Simulation summary

crystal & space group & theory & r2SCAN-based critical temperature within the isotropic Migdal–Eliashberg formalism [K] \\
\hline
K2Na2O12Ta3W & R3m & isotropic Eliashberg theory in r2SCAN & 0.0 \\
HfTi5C5 & C2/m & isotropic Eliashberg theory in r2SCAN & 0.0 \\